Calculated properties

Compound  Space group  Functional  Result
silver lead oxide Ag5Pb2O6  C2/m  r2SCAN  density 8.53 g/cm³; energy above competing phases 98 meV/atom; cohesive energy 3.32 eV/atom; states at Fermi level 0.22 per eV per atom
TlSbSe2  P-1  r2SCAN  density 6.74 g/cm³; cohesive energy 2.81 eV/atom
MnHg4  C2/m  r2SCAN  density 12.54 g/cm³; energy above competing phases 82 meV/atom; cohesive energy 0.93 eV/atom; states at Fermi level 0.40 per eV per atom
protactinium manganese silicide Pa2MnSi5  Amm2  r2SCAN  density 8.11 g/cm³; cohesive energy 5.33 eV/atom; states at Fermi level 0.644 per eV per atom
Hf-Co compound HfCo5  P6/mmm  r2SCAN  density 10.26 g/cm³; energy above competing phases 90 meV/atom; cohesive energy 5.08 eV/atom; states at Fermi level 1.05 per eV per atom
lithium magnesium bismuth telluride Li3Mg2BiTe2  I-4m2  r2SCAN  density 4.02 g/cm³; energy above competing phases 51 meV/atom; cohesive energy 2.74 eV/atom
ordered Na2TiSe1.5S1.5  P1  r2SCAN+rVV10  density 3.32 g/cm³; cohesive energy 4.06 eV/atom
Li2ZnGeTe4  I-4  r2SCAN  density 4.59 g/cm³; energy above competing phases -3 meV/atom; cohesive energy 2.82 eV/atom
barium manganese nitride BaMnN2  Cmce  r2SCAN  density 5.69 g/cm³; energy above competing phases -34 meV/atom; cohesive energy 4.53 eV/atom; states at Fermi level 0.31 per eV per atom
HfTi2O3N2  Cmcm  r2SCAN  density 5.90 g/cm³; cohesive energy 6.95 eV/atom
niobium rhenium selenide NbReSe4  Pmma  optB86b-vdW  density 7.86 g/cm³
strontium magnesium bismuth antimonide SrMgBiSb  Pnma  r2SCAN  density 5.84 g/cm³; energy above competing phases 33 meV/atom; cohesive energy 2.90 eV/atom; states at Fermi level 0.098 per eV per atom
Ba2HfPoO6  R-3  r2SCAN  density 7.99 g/cm³; energy above competing phases 20 meV/atom; cohesive energy 5.75 eV/atom
ordered Rb0.5Na0.5NbO3  R3  r2SCAN+rVV10  density 5.04 g/cm³; energy above competing phases 21 meV/atom; cohesive energy 6.01 eV/atom
Li-Sc-Pd-Sn compound LiScPdSn  F-43m  PBE  density 6.60 g/cm³; energy above competing phases -82 meV/atom; cohesive energy 3.94 eV/atom
PrSeS  P21/c  r2SCAN  density 5.73 g/cm³; energy above competing phases 45 meV/atom